Simulation summary

| formula | symmetry | system | method | result |
|---|---|---|---|---|
| Sc2ZrAl6 intermetallic | P6/mmm, #191 | - | r2SCAN | field gradient Vzz (Sc) -3.27 ×10²¹ V/m²; field gradient's asymmetry (Sc) 0.00; quadrupole coupling size (Sc) 17.4 MHz; highest NQR line (Sc) 3.73 MHz; field gradient Vzz (Zr) -9.22 ×10²¹ V/m²; field gradient's asymmetry (Zr) 0.00 |
| CaY2Th2Se8 (calcium yttrium thorium selenide) | R-3m, #166 | - | r2SCAN+rVV10 | volume 30.3 Å³ per atom |
| SrMoNiP2 (strontium molybdenum nickel phosphide) | I-4m2, #119 | - | r2SCAN | lowest optical phonon at the zone centre (negative if imaginary) 87.86 cm⁻¹ |
| BaRuTaO6 (barium ruthenium tantalum oxide) | P312, #149 | - | r2SCAN | gap slope with pressure -1.6 meV/GPa; calculated gap slope with log volume 0.15 eV; calculated least direct gap slope with log volume -0.03 eV; log moment slope with log volume 0.04; hydrostatic bulk modulus 90.2 GPa |
| Li4NiCuGa2 intermetallic | P-4m2, #115 | - | r2SCAN | width of hyperbolic range 0.00 eV; mean interband ε2 from 800 to 2500 nm 24 |
| ordered Sn0.5Ge0.25Si0.25 | I-42d, #122 | T/K = 300 | r2SCAN | frequency below which heat is carried in 100 nm grains (50%) 63 cm-1; frequency below which heat is carried in 100 nm grains (90%) 122 cm-1 |
| sulvanite-type Cu3VTe4 | P-43m | temperature: 300 | r2SCAN | lattice thermal conductivity in its best direction at 300 K by the Boltzmann equation in r2SCAN 6.44 W/(m K); mean lattice thermal conductivity with one isotope of each element at 300 K by the Boltzmann equation in r2SCAN 6.58 W/(m K); share of the heat-carrying phonons' scattering that is by four-phonon collisions at 300 K by the Boltzmann equation in r2SCAN 12.1 %; free path beyond which half of the heat is carried at 300 K by the Boltzmann equation in r2SCAN 101.0 nm; lattice thermal conductivity along a at 300 K by the Boltzmann equation in r2SCAN 6.44 W/(m K); lattice thermal conductivity along b at 300 K by the Boltzmann equation in r2SCAN 6.44 W/(m K) |
| Th6Mn23 intermetallic | Fm-3m, #225 | - | r2SCAN | density 8.30 g/cm³; energy above competing phases -14 meV/atom; cohesive energy 3.83 eV/atom; states at Fermi level 0.55 per eV per atom |